| compound | space group | case | method | remark | result |
|---|---|---|---|---|---|
| RbAlO2 | I-42d | - | r2SCAN+D3(BJ) | - | static dielectric constant 8.5 |
| Ba5Sb2P | C2/c | - | r2SCAN+rVV10 | - | plasma frequency 0.17 eV; rms Fermi velocity 1.62 ×10⁵ m/s; lowest plasma frequency 0.14 eV; highest plasma frequency 0.20 eV; spin polarisation of current -72 % |
| Pt2AgSn | P4/mmm | - | r²SCAN | - | plasma frequency 6.19 eV; rms Fermi velocity 8.96 ×10⁵ m/s; resistivity times mean free path 11.9 ×10⁻¹⁶ Ω m²; lowest plasma frequency 5.25 eV; highest plasma frequency 7.74 eV; resistivity times mean free path along best axis 7.61 ×10⁻¹⁶ Ω m² |
| La3Cu2Te7 | Ama2 | - | r2SCAN+rVV10 | - | states at Fermi level with spin-orbit coupling 0.08 per eV per atom |
| Sr2CaSb2 | P-3m1 | - | HSE06 | - | theoretical band gap 0.89 eV |
| Eu2FeH6 | Fm-3m | - | HSE06 | - | theoretical least direct gap 2.19 eV |
| zinkosite (ZnSO4) | - | F_O, growth environment most conducive to this defect, lattice site 4c (0.13, 0.25, 0.77) | r2SCAN with HSE06 band edges | By its imaginary polar vibration the perfect crystal would distort at 0 K, and these numbers are for the undistorted form | formation energy with Fermi level in mid gap 1.06 eV |
| Fe7Ga3 | C2/m | - | PET-OMat-S (machine-learned potential) | - | shear modulus (Hill average) 53.35 GPa; Young's modulus (Hill average) 139.4 GPa; Poisson's ratio (Hill average) 0.307; longitudinal speed of sound in a polycrystal 4.870 km/s; transverse speed of sound in a polycrystal 2.571 km/s; elastic Debye temperature 370.2 K |
| amorphous Si83Zr9Al8 oxide | - | - | r2SCAN+rVV10 | a learned potential made the glass; the cells have voids | harmonic heat capacity (500 K) 0.899 J/(g K); harmonic heat capacity (600 K) 0.957 J/(g K) |
| Y2Ga7 | P-3m1 | (10-10) facet, sites: 1 | RPA, on RPBE's structures | - | adsorption energy of S in the RPA -1.65 eV |
| TiTe2/1L-ZrSe2 | - | - | r2SCAN+rVV10 | - | unrelaxed work of separation 0.324 J/m²; spacing 3.19 Å; work function of the contact 5.04 eV; change of vacuum level on adding the sheet 0.201 eV |
| BiInS3 | Pnma | Mg_In, growth conditions most conducive to defect formation | r2SCAN+rVV10 with HSE06 band edges | - | formation energy with Fermi level at valence band top (charge +1) 0.62 eV; formation energy with Fermi level at valence band top (charge -1) 1.64 eV |
| Mo0.15Pt0.85Se2 | P-3m1 | randomly substituted solid solution | r2SCAN+rVV10 | - | mean nearest neighbour distances (Pt–Se) 2.51 Å; mean nearest neighbour distances (Mo–Se) 2.59 Å |
| BaBSe3 | C2/m | - | r2SCAN+rVV10 | - | mean Bader charge (Ba) 1.49 e; mean Bader charge (B) 0.90 e; mean Bader charge (Se) -0.79 e |
| ZnInPSe | R3m | temperature: 300 | Boltzmann equation in PET-MAD, on a structure that the potential relaxed and DFT didn't | - | mean lattice thermal conductivity at 300 K by the Boltzmann equation in a learned potential 15.19 W/(m K); lattice thermal conductivity in its best direction at 300 K by the Boltzmann equation in a learned potential 15.87 W/(m K); lattice thermal conductivity in its worst direction at 300 K by the Boltzmann equation in a learned potential 13.85 W/(m K); ratio of the best direction's lattice thermal conductivity to the worst's at 300 K by the Boltzmann equation in a learned potential 1.15; mean lattice thermal conductivity with one isotope of each element at 300 K by the Boltzmann equation in a learned potential 15.81 W/(m K); mean width of the phonons, as a share of their frequency, at 300 K by the Boltzmann equation in a learned potential 0.76 % |
| Sc3Hf4N8 | C2/m | - | r²SCAN | - | states at the Fermi level 0.11 per eV per atom |